Computed values

Q: What does r2SCAN meta-GGA give for SrTiPt2Al (I-4m2, #119)?
A: The 3d-projected electron count per Ti site in the occupied bands is 2.8, the titanium 3d band centre (filled states only, Fermi level at zero) is -2.38 eV, the 5d-projected electron count per Pt site in the occupied bands is 9.0, the platinum 5d band centre (filled states only, Fermi level at zero) is -3.99 eV, the 3p-projected electron count per Al site in the occupied bands is 2.4 and the aluminum 3p band centre (filled states only, Fermi level at zero) is -3.36 eV.

Task: estimate the r2SCAN meta-GGA result for Ca3Mg2Ag3 (P63/mcm, #193).
Answer: 4d-projected electron count per Ag site in the occupied bands 9.9 and silver 4d band centre (filled states only, Fermi level at zero) -5.17 eV

Task: estimate the r2SCAN meta-GGA result for TiFe2Rh (F-43m, #216).
Answer: 3d-projected electron count per Ti site in the occupied bands 2.9, titanium 3d band centre (filled states only, Fermi level at zero) -2.60 eV, 3d-projected electron count per Fe site in the occupied bands 6.7, iron 3d band centre (filled states only, Fermi level at zero) -2.79 eV, 4d-projected electron count per Rh site in the occupied bands 8.3 and rhodium 4d band centre (filled states only, Fermi level at zero) -3.64 eV

Task: estimate the r2SCAN meta-GGA result for BaAuZn2Ga (I4mm).
Answer: 5p-projected electron count per Ba site in the occupied bands 6.0, barium 5p band centre (filled states only, Fermi level at zero) -13.59 eV, 5d-projected electron count per Au site in the occupied bands 9.8, gold 5d band centre (filled states only, Fermi level at zero) -4.74 eV, 3d-projected electron count per Zn site in the occupied bands 10 and zinc 3d band centre (filled states only, Fermi level at zero) -7.41 eV

Task: estimate the r²SCAN+U result for Sr2MnAlO6 (Fm-3m, #225).
Answer: 3d-projected electron count per Mn site in the occupied bands 4.8, manganese 3d band centre (filled states only, Fermi level at zero) -3.83 eV, 3p-projected electron count per Al site in the occupied bands 0.6, aluminum 3p band centre (filled states only, Fermi level at zero) -4.03 eV, 2p-projected electron count per O site in the occupied bands 5.1 and oxygen 2p band centre (filled states only, Fermi level at zero) -2.24 eV

Q: What does r²SCAN+rVV10 give for Ag2PbIrCl8 (P2/m, #10)?
A: The 4d-projected electron count per Ag site in the occupied bands is 9.8, the silver 4d band centre (filled states only, Fermi level at zero) is -2.31 eV, the 6s-projected electron count per Pb site in the occupied bands is 2.0, the lead 6s band centre (filled states only, Fermi level at zero) is -6.81 eV, the 6p-projected electron count per Pb site in the occupied bands is 1.2 and the 5d-projected electron count per Ir site in the occupied bands is 7.3.

Q: What does r2SCAN meta-GGA give for CaGeF4 (Amm2, #38)?
A: The 4s-projected electron count per Ge site in the occupied bands is 1.8, the centroid of the occupied Ge 4s PDOS (E_VBM = 0) is -4.13 eV, the 4p-projected electron count per Ge site in the occupied bands is 0.9, the centroid of the occupied Ge 4p PDOS (E_VBM = 0) is -4.51 eV, the 2p-projected electron count per F site in the occupied bands is 5.7 and the centroid of the occupied F 2p PDOS (E_VBM = 0) is -3.96 eV.

Task: estimate the r2SCAN meta-GGA result for InGeNbO6 (P42nm, #102).
Answer: 4p-projected electron count per Ge site in the occupied bands 0.9, centroid of the occupied Ge 4p PDOS (E_VBM = 0) -4.91 eV, 4d-projected electron count per Nb site in the occupied bands 2.5, centroid of the occupied Nb 4d PDOS (E_VBM = 0) -4.04 eV, 2p-projected electron count per O site in the occupied bands 4.9 and centroid of the occupied O 2p PDOS (E_VBM = 0) -2.75 eV